| formula | symmetry | case | measured | theory | remark | result |
|---|---|---|---|---|---|---|
| BiSbAlS4Cl | Cm | - | - | r²SCAN+D3(BJ) | - | effective mass of electrons 0.39 m_0 |
| La4Au9Al13 | P-6m2 | - | - | r2SCAN | - | La 5d electron count per atom (filled states) 2.3; E_F-referenced center of mass of the occupied La 5d partial DOS -2.46 eV; La 4f electron count per atom (filled states) 0.2; E_F-referenced center of mass of the occupied La 4f partial DOS -1.97 eV; Au 5d electron count per atom (filled states) 9.5; E_F-referenced center of mass of the occupied Au 5d partial DOS -5.81 eV |
| amorphous Ta0.67Ge0.24Ba0.09O2.25 | - | - | - | r²SCAN with HSE06's shift | a learned potential made the glass | calculated Tauc gap 4.910 eV; RI at 633 nm 1.988 |
| C14H10BrNO2 | P-1 | - | - | r²SCAN+rVV10 | - | enthalpy of formation -0.12 eV per atom |
| ordered inverse spinel Mg2MnO4 | - | - | - | r²SCAN+U and HSE06 | - | maximum polar LO phonon wavenumber 764 cm^-1 |
| CaB4O7 | P21/c | - | - | r²SCAN+D3 | - | lattice constant a 7.758 Å; length of lattice vector b 9.870 Å; c 14.349 Å; lattice angle β 121.64 degrees |
| MgLa5Sc2 | I4mm | neutral Mg self-interstitial, supercell size: 32 atoms | - | r2SCAN | - | N(E) within ~0.4 eV of E_F 1.196 states/eV per atom |
| Cs2CeHo2Se6 | C2/m | - | - | HSE06 | 4f levels left out | calculated energy band gap 2.07 eV |
| MnIr3Al2 | P-3m1 | spins parallel | - | PBEsol | - | atomic volume 13.4 Å³/atom |
| V5Sb4 | I4/m | - | - | PBEsol | - | bulk modulus 104 GPa |
| wurtzite GaN | P6_3mc | complex of a C dopant on a Ga site and a C dopant on a N site | - | r2SCAN | - | E_bind (energy released on pairing) for C_{Ga}^+1 + C_{N}^0 → (C_{Ga}–C_{N})^+1 1.47 eV; E_bind (energy released on pairing) for C_{Ga}^+1 + C_{N}^-1 → (C_{Ga}–C_{N})^0 1.44 eV |
| KAuAl2Te4 | I4_1/acd | temperature: 300 | - | Boltzmann equation in PET-MAD, on a structure that the potential relaxed and DFT didn't | - | wave-like tunneling fraction of κ_L at room temperature from the Boltzmann transport equation with a machine learning potential 49.56 %; 4-phonon scattering normalised by total scattering for heat-transporting modes at room temperature (phonon Boltzmann equation, MLFF) 11.4 %; mean free path above which phonons carry half of the heat at room temperature (Boltzmann transport, machine-learned potential) 22.5 nm; κ_L along a at room temperature (MLIP, BTE) 0.31 W/(m·K); bb component of the lattice thermal conductivity tensor at room temperature (BTE with MLIP force constants) 0.31 W/(m·K); lattice thermal conductivity along [001] at room temperature obtained by solving the BTE with MLIP force constants 0.42 W/(m·K) |
| α-Tb2S3 | - | - | density 6.35 g/cm³ (type A, calculated (X-ray) density) | r2SCAN | 4f levels left out | E_hull 0.0 meV per atom; density 6.31 g/cm^3 |
| SrCuF4 | I4/mcm | temperature: 300 | - | Boltzmann equation in PET-OMat, on a structure that the potential relaxed and DFT didn't | without scattering by spins | bb component of the lattice thermal conductivity tensor at room temperature (BTE with MLIP force constants) 3.55 W/(m·K); lattice thermal conductivity along [001] at room temperature obtained by solving the BTE with MLIP force constants 3.72 W/(m·K) |
| Rb3TlAs2 | Ibam | - | - | r²SCAN+rVV10 | - | Rb 4p electron count per atom (filled states) 6.0; DOS-weighted average of E − E_VBM over occupied Rb 4p states -11.98 eV; Tl 6s electron count per atom (filled states) 1.3; DOS-weighted average of E − E_VBM over occupied Tl 6s states -5.93 eV; Tl 6p electron count per atom (filled states) 1.8; As 4s electron count per atom (filled states) 1.7 |
| CdZnSe2 | R3m | - | - | r²SCAN + spin-orbit coupling | - | intrinsic thermopower at 600 K -701 μV K⁻¹; intrinsic thermopower at 900 K -471 μV K⁻¹ |
| Nb4Ru5Pt | C2/m | - | - | r2SCAN | - | Fermi-level DOS including spin-orbit effects 0.58 per eV per atom; cohesive energy including spin-orbit coupling 6.46 eV per atom |
| Co2Ni6Ir | C2/m | - | - | r2SCAN | - | magnetic moment 1.02 μB per atom |
| CsCdNpI6 | C2 | - | - | r²SCAN+U | - | Cs 5p electron count per atom (filled states) 6.0; DOS-weighted average of E − E_VBM over occupied Cs 5p states -7.92 eV; Cd 4d electron count per atom (filled states) 10; DOS-weighted average of E − E_VBM over occupied Cd 4d states -8.10 eV; Np 6d electron count per atom (filled states) 1.8; Np 5f electron count per atom (filled states) 4.2 |
| UV2 | Fd-3m | - | - | r2SCAN | - | calculated energy band gap 0.00 eV |
| Mg0.5Zn0.5SiN2 | Pna2_1 | random mixed crystal | - | HSE06 | - | calculated band gap in the presence of spin-orbit coupling 5.13 eV; calculated direct band gap 5.58 eV; calculated bandgap bowing coefficient b 0.26 eV |
| MnGe4Se5 | I4 | - | - | r2SCAN | - | effective mass of electrons 0.32 m_0 |
| Ce3Pt4 | R-3 | - | - | r2SCAN | - | calculated band gap in the presence of spin-orbit coupling 0.00 eV |
| CaAu4Ga2 | I4/mmm | - | - | r2SCAN | - | bulk resistivity times mean free path along the axis where the product is largest 17.9 ×10⁻¹⁶ Ω m² |
| Hf2N2S | Immm | at 300 kelvin | - | r2SCAN | - | phonon frequency at 50% of cumulative κ_lat (grain size 100 nm) 107 cm^-1; phonon frequency at 90% of cumulative κ_lat (grain size 100 nm) 482 cm^-1 |
| amorphous Ge17S50Te33 | - | - | - | r²SCAN+rVV10 | a learned potential made the glass; this method failed its lab check; its conductivities tend to be low | κ_AF(300 K) 0.142 W/(m·K); thermal diffusivity a (T = 300 K) 0.114 mm²/s |
| Sr-hardystonite (Sr2ZnSi2O7) | - | - | - | r2SCAN | - | enthalpy of formation -3.02 eV per atom |
| TmPO4 | I41/amd | electrons | - | HSE06 | - | (PF/τ)_max (300 K) 17 ×10¹⁰ W/(m K² s); (PF/τ)_max (600 K) 45 ×10¹⁰ W/(m K² s); (PF/τ)_max (900 K) 71 ×10¹⁰ W/(m K² s) |
| NaCr2PaO8 | I-4m2 | - | - | r2SCAN | - | average Bader charge of Na 0.90 e; average Bader charge of Cr 2.11 e; average Bader charge of Pa 3.02 e; average Bader charge of O -1.02 e |
| Cs3Sr2USe6 | C2/m | - | - | r²SCAN+rVV10 | - | vibrational free energy at 50 K 18 meV per atom; vibrational free energy at 100 K 10 meV per atom; vibrational free energy at 200 K -19 meV per atom; vibrational free energy at 298 K -61 meV per atom; vibrational free energy at 600 K -233 meV per atom; vibrational free energy at 1000 K -520 meV per atom |
| PbThF6 | P2/c | - | - | r²SCAN+rVV10 | - | in-plane electron mass 1.5 m_0; conduction-band density-of-states effective mass 2.2 m_0; effective density of states for electrons at room temperature 8.2e+19 cm^-3; gap to the next-higher conduction band 0.00 eV; m_h 1.8 m_0; effective hole mass in the layer plane 1.5 m_0 |
| Sr6Te3SeS2 | C2/m | - | - | r²SCAN+rVV10 | without LO-TO splitting | highest optical phonon frequency at Γ 194 cm^-1 |